Computed values

HfMoAl (Imma) was studied in DFT-r2SCAN, where its E_above_hull equals 13 meV per atom, its cohesive energy (E_coh) equals 5.54 eV per atom, its DOS at the Fermi level equals 0.71 per eV per atom, its unrenormalised electronic heat capacity coefficient equals 5.04 mJ/(mol K²), its crystallographic density Dx equals 9.53 g/cc and its ΔEf with SOC equals -0.353 eV per atom.